Calculated properties

With r²SCAN, we obtain for SrZrSi2O7 (C2, monoclinic) a centre of the most intense infrared absorption band of 936 1/cm, a maximum IR mode intensity of 2237 km/mol, a total IR intensity of 10679 km/mol and a highest polar LO phonon frequency of 1087 1/cm.
With r²SCAN+rVV10 and r²SCAN, we obtain for Cs2PSe5 (P-1) a centre of the most intense infrared absorption band of 463 1/cm, a maximum IR mode intensity of 311 km/mol, a total IR intensity of 956 km/mol and a highest polar LO phonon frequency of 483 1/cm.
With r²SCAN, we obtain for SrGa2S4 (Cccm, orthorhombic) a centre of the most intense infrared absorption band of 282 1/cm, a maximum IR mode intensity of 751 km/mol, a total IR intensity of 2169 km/mol and a highest polar LO phonon frequency of 387 1/cm.